| formula | space group | method | remark | result |
|---|---|---|---|---|
| Hg₂PO₃F | Ibam | r²SCAN+rVV10 | - | magnetic moment 0.00 μB/atom |
| Na₈S₃O | Pm-3m | DFT-PBE | - | mean electronic relative permittivity 3.522; long-wavelength refractive index (mean over directions) 1.877; birefringence (extraordinary less ordinary index) 0.000 |
| SrAl₂TiO₆ | Cmcm | DFT-r2SCAN | - | density 3.78 g/cm³; energy above competing phases 101 meV/atom; cohesive energy 6.35 eV/atom |
| ThGa₂ | P6/mmm | DFT-r2SCAN | - | density 9.27 g/cm³; energy above competing phases 6 meV/atom; cohesive energy 4.61 eV/atom; states at Fermi level 0.19 per eV per atom |
| UFeGa₅ | P4/mmm | DFT-r2SCAN | - | density 8.65 g/cm³; energy above competing phases -16 meV/atom; cohesive energy 3.79 eV/atom; states at Fermi level 0.46 per eV per atom |
| LiPt₆Sb | Fm-3m | DFT-r2SCAN | - | share of sunlight that a flat surface absorbs 39 %; plasmonic quality −ε1/ε2 at 633 nm 0.00; reflectance at 633 nm 59 %; transmittance of daylight through a film 10 nm thick 15 %; contrast of the reflectance between polarisations at 633 nm 0 points; mean ε2 of the transitions between bands from 800 to 2500 nm 34.0 |
| HgMgS2 | P3m1 | DFT-PBEsol | doubtful | static dielectric constant 12.3 |
| CsSrF₃ | Im-3 | DFT-r2SCAN | - | density 4.28 g/cm³; energy above competing phases 16 meV/atom; cohesive energy 4.69 eV/atom |